r²SCAN run on Mo4CuGa (I422), on the lattice of Ta4CuGa finished: resistivity times mean free path, ρλ (along c) = 19.84 10⁻¹⁶ Ω m²